First-principles data

hybrid DFT (HSE06) predicts that Ca2VNi2 [C2/m] has a unit-cell volume (Z = 2) of 202.7 Å³.